Task: estimate the r2SCAN meta-GGA result for MgCd2Se3 [C2/m].
Answer: unit cell dimension a 13.18 Å, b 3.974 Å and unit-cell parameter c 11.25 Å

Task: estimate the r2SCAN meta-GGA result for Ta2Nb3Mo2 [C2/m].
Answer: main component Vzz of the EFG tensor at Ta -0.74 ×10²¹ V/m², electric field gradient asymmetry η at the tantalum nucleus 0.77, Ta NQCC (absolute value) 56.5 MHz, highest Ta NQR frequency 11.4 MHz, main component Vzz of the EFG tensor at Mo -1.40 ×10²¹ V/m² and electric field gradient asymmetry η at the molybdenum nucleus 0.63

Task: estimate the r²SCAN+rVV10 shifted to the HSE06 gap result for K2HgBr2Cl2 [Pbam].
Answer: refractive index along the a axis at 589 nm 1.86, real part of the refractive index for E ∥ b at 589 nm 1.87 and index of refraction for c-polarized light (589 nm) 1.89

Task: estimate the r²SCAN+U+rVV10 result for KNiRhBr6 [P312].
Answer: main component Vzz of the EFG tensor at K -1.48 ×10²¹ V/m², electric field gradient asymmetry η at the potassium nucleus 0.00, K NQCC (absolute value) 2.16 MHz, highest K NQR frequency 1.08 MHz, main component Vzz of the EFG tensor at Ni 0.49 ×10²¹ V/m² and electric field gradient asymmetry η at the nickel nucleus 0.00

Q: What does r2SCAN meta-GGA give for Rb5Li6B11O22 [C2]?
A: The elastic constant C44 is 29.2 GPa, the elastic constant C55 is 24.0 GPa, the elastic constant C66 is 27.7 GPa, the elastic constant C15 is 15.3 GPa, the elastic constant C25 is 3.5 GPa and the elastic constant C35 is 13.5 GPa.

Task: estimate the r2SCAN meta-GGA result for Ba3Au3O [C2/m].
Answer: ρλ along the worst axis 54.6 ×10⁻¹⁶ Ω m²

Q: What does r2SCAN meta-GGA give for PtS [P42/mmc]?
A: The average linear coefficient of thermal expansion (CTE) at 200 K is 3.3 ppm/K, the average linear coefficient of thermal expansion (CTE) at 300 K is 4.1 ppm/K, the average linear coefficient of thermal expansion (CTE) at 400 K is 4.5 ppm/K, the average linear coefficient of thermal expansion (CTE) at 500 K is 4.7 ppm/K, the average linear coefficient of thermal expansion (CTE) at 700 K is 4.9 ppm/K and the average linear coefficient of thermal expansion (CTE) at 1000 K is 5.0 ppm/K.

Task: estimate the HSE06 hybrid DFT result for Li2CeN2 [P-3m1].
Answer: calculated smallest direct gap 2.815 eV

Task: estimate the r²SCAN+rVV10 result for Rb2Ce2PuS6 [C2/m].
Answer: Bader volume averaged over Rb sites 29.0 Å^3, Bader volume averaged over Ce sites 19.6 Å^3, Bader volume averaged over Pu sites 20.4 Å^3 and Bader volume averaged over S sites 34.4 Å^3

Task: estimate the r²SCAN+rVV10 result for antiperovskite Sr3SnO [Pm-3m].
Answer: real part of the dielectric function at 633 nm 8.7 and ε2 at 633 nm 7.9

Task: estimate the r²SCAN shifted to the HSE06 gap result for Ba2Mn2OSe2F2 [I4/mmm].
Answer: refractive index in the long-wavelength limit 2.13, high-frequency dielectric constant 4.54, n at 589 nm 2.21, zero-frequency electronic birefringence Δn(0) 0.079, 589 nm birefringence 0.103 and νd 18

Q: What does RPA@PBEsol give for CrCu3 [Fm-3m] (remark: not the ground state; doubtful: it includes the strain energy of another functional's geometry)?
A: The formation energy from the elements is 0.22 eV per atom.

Task: estimate the HSE06 hybrid DFT result for Gd3UO4Cl4 [Pmm2].
Answer: largest unsigned sphere-projected magnetic moment among gadolinium sites 6.87 Bohr magnetons and largest unsigned sphere-projected magnetic moment among uranium sites 2.38 Bohr magnetons

Task: estimate the r²SCAN+rVV10 result for Rb2NdYS4 [P2/m].
Answer: electron mass parallel to the b-axis 0.50 m₀, effective electron mass at 6° to the a direction 0.56 m₀ and effective mass of electrons at an angle of 6° to the normal of the ab plane 0.73 m₀

Task: estimate the r2SCAN meta-GGA result for a random solid solution of V0.733W0.267B [Cmcm].
Answer: mixing energy per atom (ΔE_mix) -33.0 meV atom⁻¹, alloy interaction parameter -0.338 eV per shared site, ρ 8.62 g/cm³ and (V − V_Vegard)/V_Vegard 0.5 %

Task: estimate the r2SCAN meta-GGA result for MgCu7 [Fm-3m].
Answer: imaginary dielectric function ε2 (interband only) at 0.5 eV 32, imaginary dielectric function ε2 (interband only) at 0.75 eV 13, imaginary dielectric function ε2 (interband only) at 1 eV 7.1, imaginary dielectric function ε2 (interband only) at 1.25 eV 4.2, imaginary dielectric function ε2 (interband only) at 1.5 eV 2.6 and imaginary dielectric function ε2 (interband only) at 2 eV 5.4